DFT results

With r2SCAN, we obtain for orthorhombic Mg2AlO2(BO3) (space group Pbam) (temp. 300 K) a median MFP of heat-carrying phonons of 32 nm, a median heat-carrier speed of 5.4 km s⁻¹ and a median lifetime of the phonons responsible for heat conduction of 5.2 ps.

With r2SCAN, we obtain for tetragonal Ba3FeMo2O9 (space group P4/mmm) an atomic volume of 13.2 A^3/atom.

With r2SCAN, we obtain for tetragonal FrInPb (space group P4/nmm) a formation enthalpy of -0.28 eV atom⁻¹.

Calculations on an orthorhombic Si2CN4(100)/cubic CsPbF3(100) stack, fit 2 with r2SCAN+rVV10 with HSE06 band edges yield a valence band offset ΔEv (positive if lower in CsPbF3) of -0.690 eV and a conduction band offset ΔEc (positive if lower in CsPbF3) of 2.32 eV.

Calculations on a (001)-oriented surface of monoclinic SnGeO4 (space group C2/m) (t_film = 7.4 Å) with HSE06 yield a calculated minimum direct band gap of 4.343 eV.

With r2SCAN, we obtain for rhombohedral Mg2PdCu2 (space group R-3m) a R at λ = 450 nm of 51 %, a R at λ = 550 nm of 66 %, a R at λ = 633 nm of 74 % and a R at λ = 650 nm of 76 %.

With r2SCAN+rVV10, we obtain for hexagonal NaSrP (space group P-62m) an avg. on-site spring constant k of Na of 47 N/m, an avg. on-site spring constant k of Sr of 67 N/m and an avg. on-site spring constant k of P of 75 N/m.

Calculations on tetragonal Ti2Fe3 (space group I4/mmm) with r2SCAN yield an atomic volume of 13.1 A^3/atom.